WC run on TiNbSi4 (C2/m, No. 12) finished: density of states within about 0.4 eV of the Fermi energy = 0.425 states/eV per atom